{"compound": "C5H5AgClN3O3", "space_group": "P21212", "method": "r2SCAN+rVV10", "formation energy [eV per atom]": -0.17}
{"compound": "211 MAX phase vanadium aluminum carbide", "system": "dilute Si solute", "method": "r²SCAN", "remark": "it replaces Al; with a chemical potential of -0.67 eV for the replaced atom", "heat of solution from its element [eV]": -0.62}
{"compound": "La6Pt2In", "space_group": "C2/m, no. 12", "method": "r²SCAN", "volume [Å³ per atom]": 29.9}
{"compound": "MgZn5S5Se", "space_group": "P3m1, no. 156", "method": "mTASK", "calculated band gap [eV]": 3.53}
{"compound": "CoS2 (cobalt disulfide)", "space_group": "Pa-3, no. 205", "method": "r2SCAN+rVV10", "formation energy [eV per atom]": -0.50, "experimental value": "formation enthalpy -142 kJ/mol, or -0.491 eV/atom"}
{"compound": "BaMo3O10 (barium trimolybdate)", "space_group": "P21/c, no. 14", "system": "electrons", "method": "HSE06+SOC", "Seebeck coefficient at 300 K (doping 1e+18 per cm³) [μV/K]": -622, "Seebeck coefficient at 300 K (doping 1e+19 per cm³) [μV/K]": -424, "Seebeck coefficient at 300 K (doping 1e+20 per cm³) [μV/K]": -235, "Seebeck coefficient at 300 K (doping 1e+21 per cm³) [μV/K]": -71}
{"compound": "CsRbMgSe2", "space_group": "I-4m2, no. 119", "method": "optB88-vdW", "hole mass (harmonic mean over directions) [m_e]": 2.757}
{"compound": "CaGa2P2", "space_group": "P63/mmc, no. 194", "system": "phosphorus-site oxygen (OP)", "method": "r2SCAN with HSE06 band edges", "remark": "further charges may be stable", "transition level above valence band (0/-1) [eV]": 0.01, "transition level below conduction band (0/-1) [eV]": 0.75, "transition level above valence band (-1/-3) [eV]": 0.33, "transition level below conduction band (-1/-3) [eV]": 0.43}
{"compound": "BaBr2·2H2O", "space_group": "C2/c, no. 15", "method": "r²SCAN", "elastic constant (C46) [GPa]": 1.0}
{"compound": "TiNb2Se", "space_group": "P4/nmm, no. 129", "system": "spin-orbit: if heavy", "method": "r2SCAN with the coupling to phonons", "Sommerfeld coefficient γ in r2SCAN, with any correction for spin-orbit coupling [mJ/(mol K²)]": 11.46}
{"compound": "RbGa3P6O20", "space_group": "C2221, no. 20", "method": "HSE", "calculated band gap [eV]": 6.85}
{"compound": "Hf2NbZn", "space_group": "P4/mmm, no. 123", "method": "r²SCAN", "volume [Å³ per atom]": 18.8}
{"compound": "Pb3Se2Br2", "space_group": "C2/m, no. 12", "method": "r2SCAN+rVV10", "hole mass (along b) [m_e]": 0.21, "hole mass (at 8° from the normal to the bc plane) [m_e]": 1.1, "hole mass (at 8° from c) [m_e]": 2.9}
{"compound": "zinc silicate-IV (001)", "system": "terminated by 2 O over Zn, from the bulk band edges", "method": "r²SCAN", "surface electron affinity [eV]": 4.25}
{"compound": "Ge40Se39S21 glass", "method": "r2SCAN+rVV10", "remark": "a learned potential made the glass", "mean Born charge (Ge) [e]": 2.38, "mean Born charge (S) [e]": -1.80, "mean Born charge (Se) [e]": -1.48}
{"compound": "Mg3PtAg2", "space_group": "P-3m1, no. 164", "method": "r²SCAN", "states at the Fermi level per eV per atom of its element (Pt 5d)": 0.20, "states at the Fermi level per eV per atom of its element (Ag 4d)": 0.031}
{"compound": "ScTaFe2", "space_group": "Fm-3m, no. 225", "method": "r²SCAN", "states at the Fermi level per eV per atom of its element (Sc 3d)": 0.15, "states at the Fermi level per eV per atom of its element (Ta 5d)": 0.31, "states at the Fermi level per eV per atom of its element (Fe 3d)": 0.36}
{"compound": "Ce2Pt4Si2P", "space_group": "Cm, no. 8", "method": "r²SCAN", "nearest neighbours (Pt–P) [Å]": 2.35, "nearest neighbours (Pt–Si) [Å]": 2.38, "nearest neighbours (Ce–P) [Å]": 3.08}
{"compound": "P63/mmc Zr(10-11) on Pnma LaLuO3(100)", "method": "r2SCAN+rVV10", "shortest distance across [Å]": 2.18, "interface dipole [eV]": 1.78}
{"compound": "MgZn3S4", "space_group": "P-4m2, no. 115", "method": "r²SCAN", "lowest optical phonon at the zone centre (negative if imaginary) [cm⁻¹]": 73.68, "mean electronic relative permittivity": 4.956, "long-wavelength refractive index (mean over directions)": 2.226, "birefringence (extraordinary less ordinary index)": -0.027}
{"compound": "CaGa2As2", "space_group": "R-3m, no. 166", "system": "arsenic-site tellurium (TeAs), defect formation energy minimized over growth conditions", "method": "r2SCAN with HSE06 band edges", "formation energy with Fermi level at valence band top (charge +1) [eV]": 1.68, "formation energy with Fermi level at valence band top (charge 0) [eV]": 2.07, "formation energy with Fermi level at valence band top (charge -1) [eV]": 2.58}
{"compound": "Ba2ScPt7As3", "space_group": "I-4m2, no. 119", "method": "r²SCAN", "resistivity times mean free path along worst axis [×10⁻¹⁶ Ω m²]": 83.5}
{"compound": "Ta5Nb6W", "space_group": "Immm", "method": "r²SCAN", "interband ε2 (3 eV)": 20, "interband ε2 (5 eV)": 23}
{"compound": "Ia-3 Sc2O3(100) on R-3m NaTlO2(10-14)", "method": "r2SCAN+rVV10", "work of separation [J/m²]": 1.28, "shortest distance across [Å]": 2.00, "interface dipole [eV]": 0.175}
{"compound": "Ca3Cu2Sn2P4", "space_group": "P-3m1", "method": "HSE", "calculated band gap [eV]": 0.24}
{"compound": "B2NP", "space_group": "Pmc21", "system": "+3.6% biaxial strain in the (001) plane", "method": "DFT-LDA", "calculated band gap [eV]": 0.81}
{"compound": "HfTi3Zn2", "space_group": "P4/mmm, no. 123", "method": "r²SCAN", "states at Fermi level with spin-orbit coupling [per eV per atom]": 0.83, "cohesive energy with spin-orbit coupling [eV/atom]": 3.95}
{"compound": "Ag5SbSe4", "space_group": "Cmc21, no. 36", "method": "r²SCAN", "electrons per atom (filled shells, Ag 4d)": 9.9, "band centre from the valence band top (filled shells, Ag 4d) [eV]": -3.87, "electrons per atom (filled shells, Sb 5s)": 1.8, "band centre from the valence band top (filled shells, Sb 5s) [eV]": -9.16, "electrons per atom (filled shells, Sb 5p)": 2.6, "electrons per atom (filled shells, Se 4p)": 4.7}
{"compound": "TlAl3P4", "space_group": "P3m1, no. 156", "method": "GFN1-xTB (tight binding)", "elastic constant C44 [GPa]": 24.63, "Poisson's ratio (Hill average)": 0.285, "longitudinal speed of sound in a polycrystal [km/s]": 5.259, "transverse speed of sound in a polycrystal [km/s]": 2.884, "elastic Debye temperature [K]": 333.6}
{"compound": "Tl2HgSe2 (010)", "space_group": "Pbam, no. 55", "system": "17.1 Å thick film", "method": "HISS", "calculated smallest direct gap [eV]": 1.769}
{"compound": "CaIn2O4 (calcium indate)", "space_group": "Cmcm, no. 63", "method": "DFT-LDA", "calculated smallest direct gap [eV]": 1.747, "experimental value": "CaIn2O4 (Pnma): band gap 3.2 eV (powder, approximate, RuO2-loaded photocatalyst)"}
{"compound": "corundum (aluminum oxide)", "system": "oxygen-site nitrogen next to aluminum-site zinc (NO–ZnAl)", "method": "HSE", "remark": "N_O–Zn_Al(+4) may not be converged; the host may rearrange around N_O–Zn_Al(+3)", "transition level above valence band (+4/+3) [eV]": 0.15, "transition level below conduction band (+4/+3) [eV]": 7.96}